InGaSe3 (R3m) by evGW0 from r²SCAN -> smallest direct gap from eigenvalue self-consistent GW0 1.64 eV